DFT results

| formula | space group | case | method | out-of-plane strain ε_⊥ for the (001) orientation [%] |
|---|---|---|---|---|
| Ca₂FeO₃Cl | P4/nmm | (001) in-plane biaxial strain of -2% | r2SCAN | 2.716 |
| ordered Ta₀.₁Nb₀.₉ | P4/mmm | (001) in-plane biaxial strain of +1% | r2SCAN | -1.218 |